First-principles data

Task: estimate the r2SCAN+rVV10 result for SiGe (110) on CaZrO$_{3}$ (100).
Answer: work of separation 1.96 J/m², shortest distance across 1.70 Å and interface dipole 1.79 eV

Q: What does r2SCAN+rVV10 give for TbHg (110) on AlGaN$_{2}$ (100) [wurtzite (11-20)] (remark: this method failed a lab check: work of separation)?
A: The work of separation is 2.12 J/m².